Calculated properties

GeS$_5$Sr$_2$Zr (Cmc2$_1$, no. 36) | r²SCAN | hydrostatic pressure coefficient of the energy gap: -114 meV/GPa | calculated derivative of the band gap with respect to ln V: 4.81 eV | calculated hydrostatic deformation potential of the lowest direct gap (dE/d ln V): 3.90 eV | bulk modulus B: 42.4 GPa
CaV(AsO4)2 (C2/m) | r2SCAN+U | hydrostatic pressure coefficient of the energy gap: -8.2 meV/GPa | calculated derivative of the band gap with respect to ln V: 0.50 eV | calculated hydrostatic deformation potential of the lowest direct gap (dE/d ln V): -0.09 eV | volume scaling exponent of the magnetic moment: 0.19 | bulk modulus B: 60.7 GPa